{"formula": "Cs2Cu3GaS4 (cesium copper gallium sulfide)", "sg": "Ibam", "xc": "r2SCAN meta-GGA", "unit-cell volume (Z = 4) [Å³]": 891.6}
{"formula": "zinc blende MgS", "xc": "rev-vdW-DF2", "unit-cell volume [Å³]": 181.9, "number of atoms in the cell": 8}
{"formula": "intermetallic Ru3Sn7", "sg": "Im-3m", "xc": "MS2", "unit-cell volume [Å³]": 833.2, "number of formula units Z": 4}
{"formula": "PbHgS2 (lead mercury sulfide)", "sg": "P3m1", "xc": "rSCAN", "unit-cell volume (4 atoms) [Å³]": 122.0}
{"formula": "CsLiCdTe2", "sg": "I-4m2", "xc": "PET-OMat-S (machine-learned potential)", "unit-cell volume (Z = 2) [Å³]": 353.0}
{"formula": "AgAu(OH)2", "sg": "Pca21", "xc": "r2SCAN+rVV10", "unit-cell volume (24 atoms) [Å³]": 278.2}
{"formula": "Pb3Ge2Te5", "sg": "R-3m", "xc": "DFT-LDA", "unit-cell volume (hexagonal axes) [Å³]": 880.5, "number of formula units Z": 3}
{"formula": "Ca2CdSbBr3", "sg": "P4/mmm", "xc": "SCAN", "unit-cell volume [Å³]": 220.5, "number of atoms in the cell": 7}